With DFT-LDA, we obtain for Rb4TlBr5 [I4] a cell volume (Z = 2) of 736.7 Å³.
Calculations on Pb3C2Ge [P63mc] with DFT (PBE) yield a unit cell volume of 292.7 Å³ and a number of formula units Z of 2.
Calculations on MoTiB2 [I41md] with SevenNet-0 (machine-learned potential) yield a cell volume V of 165.8 Å³ and a number of formula units Z of 4.
Calculations on Sr2NbTiO6 [I4/m] with r2SCAN meta-GGA yield a volume of the conventional unit cell (20 atoms) of 250.2 Å³.
Calculations on La2Ni2Al [Immm] with DFT (PBEsol) yield a cell volume (10 atoms) of 200.5 Å³.
With r2SCAN meta-GGA, we obtain for CuCoF6 [P321] a unit cell volume (Z = 3) of 253.2 Å³.
Calculations on PdCuPO [P4/nmm] with r2SCAN meta-GGA yield a unit cell volume (8 atoms) of 123.5 Å³.
With HSE06 hybrid DFT, we obtain for HgGePAs [Cc] a conventional cell volume (16 atoms) of 379.2 Å³.
Calculations on BaIn2P2 [P21/m] with r2SCAN+rVV10 yield a unit cell volume of 544.2 Å³ and a number of formula units Z of 4.
Calculations on ZrCd3 [Pm-3m] with MACE-MPA-0 (machine-learned potential) yield a unit cell volume (Z = 1) of 86.47 Å³ and a volume per atom of 21.62 Å³.
Calculations on Hg4SF6 [Fd-3m] with r2SCAN meta-GGA yield a cell volume of 1483 Å³ and a number of atoms in the cell of 88.
With PET-OMAD-S (machine-learned potential), we obtain for ordered InAs0.75Sb0.25 [I-42m] a cell volume (16 atoms) of 475.9 Å³.
Calculations on CdSnSTe [P21/m] with PET-OMat-S (machine-learned potential) yield a conventional cell volume (Z = 2) of 216.6 Å³ and a volume per atom of 27.07 Å³.
Calculations on CaO [Pm-3m] with HSE06 hybrid DFT yield a cell volume V (2 atoms) of 24.75 Å³.
Calculations on ordered Mg0.5Zn0.5Ag [Fm-3m] with DFT-LDA yield a unit cell volume (16 atoms) of 248.6 Å³.
With r2SCAN+D4, we obtain for CdSiAsP [I212121] a unit cell volume of 356.8 Å³ and a number of atoms in the cell of 16.
Calculations on Sr2TiO4 [Pbam] with r2SCAN+rVV10 yield a unit cell volume of 191.0 Å³ and a number of formula units Z of 2.
Calculations on Cu2CdGeS2Te2 [Fmm2] with PET-MAD-S 1.6 (machine-learned potential) yield a cell volume V of 766.5 Å³, a number of atoms in the cell of 32 and a volume per atom of 23.95 Å³.
With r2SCAN meta-GGA, we obtain for Ba3Ag2Au4 [C2/m] a unit-cell volume (Z = 2) of 517.0 Å³ and a volume per atom of 28.72 Å³.
With HSE06 hybrid DFT, we obtain for Al3As5O12 [R3] a unit cell volume (hexagonal axes) of 1460 Å³ and a number of formula units Z of 6.
Calculations on Co2PtB [Cmcm] with r2SCAN meta-GGA yield a volume of the conventional unit cell (Z = 4) of 168.5 Å³ and a volume per atom of 10.53 Å³.
Calculations on Sr2PbO4 [P21/m] with MS-B86bl yield a conventional cell volume of 275.6 Å³ and a number of atoms in the cell of 14.
With r2SCAN+SOC, we obtain for Zn3STe2 [P63mc] a unit cell volume (Z = 2) of 306.2 Å³.
With r2SCAN+U+rVV10, we obtain for Tl2MnGeCl6 [R-3] a cell volume V (hexagonal axes) of 780.6 Å³ and a number of atoms in the cell of 30.
With OFR2, we obtain for MgZn2Se3 [P63mc] a volume of the unit cell (Z = 2) of 280.7 Å³ and a volume per atom of 23.40 Å³.
With DFT-LDA, we obtain for LaRhTe [F-43m] a unit cell volume (12 atoms) of 290.1 Å³ and a volume per atom of 24.17 Å³.
With GFN1-xTB (tight binding), we obtain for AgC6 [P6/mmm] a unit cell volume of 93.22 Å³ and a number of formula units Z of 1.
With DFT (PBEsol), we obtain for ordered Mg0.5Zn0.5O [Pm] a conventional cell volume (16 atoms) of 189.7 Å³.
With r2SCAN+rVV10, we obtain for Ge2MnSe4 [R-3m] a cell volume V (hexagonal axes) of 460.7 Å³, a number of atoms in the cell of 21 and a volume per atom of 21.94 Å³.
With HSE03, we obtain for LaPtGaN [P4/nmm] a unit cell volume (Z = 2) of 140.8 Å³.
Calculations on Cr7Ge [Pm-3] with optB86b-vdW yield a volume of the conventional unit cell (8 atoms) of 93.19 Å³.
With r2SCAN meta-GGA, we obtain for LiPt2Al4 [R-3m] a unit cell volume (hexagonal axes) of 320.9 Å³ and a number of formula units Z of 3.